{"compound": "In3La9N2", "space_group": "P-3m1, trigonal", "method": "r²SCAN", "unit-cell volume [Å³]": 405.9, "number of formula units Z": 1}
{"compound": "SbTe2Y3", "space_group": "Immm, orthorhombic", "method": "HSEsol", "cell volume V (Z = 2) [Å³]": 340.2, "volume per atom [Å³]": 28.35}
{"compound": "As2Cu3", "space_group": "P2/m, monoclinic", "method": "r2SCAN+rVV10", "unit-cell volume [Å³]": 1265, "number of formula units Z": 16, "volume per atom [Å³]": 15.81}
{"compound": "calcite calcium carbonate", "method": "LDA", "unit cell volume (hexagonal axes, 30 atoms) [Å³]": 348.0}